First-principles data

| formula | space group | theory | result |
|---|---|---|---|
| Mg3HgTe4 (magnesium mercury telluride) | I-42m | r2SCAN+rVV10 | unit cell volume 538.9 Å³; number of atoms in the cell 16; volume per atom 33.68 Å³ |
| Hf2ON2 | Cmc2_1 | HSE06 | unit cell volume 402.2 Å³; number of atoms in the cell 20 |
| WVC | P3m1 | PBEsol | unit cell volume 34.37 Å³; number of formula units Z 1 |
| La2Sb (lanthanum antimonide) | I4/mmm | PET-OMAD-S (machine-learned potential) | unit cell volume 380.5 Å³; number of formula units Z 4 |